Calculations on tetragonal Cu2AgP2 (space group I4/mmm) with r2SCAN+rVV10 yield a net magnetic moment of 0.00 μB/formula unit.

With GGA-PBE, we obtain for Tl2BaTe2O8 (space group R-3m) a net magnetic moment of 0.00 μB/formula unit.

Calculations on triclinic NaYbF4 (space group P1) with r²SCAN yield a net magnetic moment of 1.00 μB/formula unit.

Calculations on RhVO4H (space group P2/m) with r²SCAN (remark: the magnetic order is undecided) yield a net magnetic moment of 1.00 μB/formula unit.

With rVV10+SOC, we obtain for tetragonal ZrMn2Zn3 (space group P4/mmm) a net magnetic moment of 0.00 μB/formula unit.

With r²SCAN, we obtain for rhombohedral Sc15WRu8OsPt7 (space group R3m) a net magnetic moment of 0.00 μB/formula unit.

Calculations on orthorhombic Gd3Y2Pt2Pb (space group Fmm2) with r²SCAN yield a net magnetic moment of 24.06 μB/formula unit.

Calculations on LiMnRhO4 (space group Imma) with PBE+U (remark: other calculations of this phase find no net moment) yield a net magnetic moment of 3.00 μB/formula unit.

Calculations on orthorhombic Mg3RuO5 (space group Imma) with r²SCAN yield a net magnetic moment of 0.00 μB/formula unit.

Calculations on tetragonal MgCdZn2Te4 (space group I-4) with r²SCAN yield a net magnetic moment of 0.00 μB/formula unit.

With r²SCAN, we obtain for cubic Sc2FePd (space group Fm-3m) a net magnetic moment of 0.00 μB/formula unit.

Calculations on tetragonal SrCaZrRuO6 (space group I-4) with WC (remark: another spin order may be lower) yield a net magnetic moment of 1.99 μB/formula unit.

Calculations on rhombohedral BaSn4P5 (space group R-3m) with r²SCAN yield a net magnetic moment of 0.00 μB/formula unit.

With HSE, we obtain for tetragonal ZrMn2B2 (space group I4/mmm) (remark: another spin order may be lower) a net magnetic moment of 5.59 μB/formula unit.

Calculations on FeTe2O5Br (space group P21/c) with r2SCAN+rVV10 (remark: in its own antiferromagnetic order) yield a net magnetic moment of 0.00 μB/formula unit.

Calculations on cubic Cs4SnSe4 (space group P-43m) with r²SCAN yield a net magnetic moment of 0.00 μB/formula unit.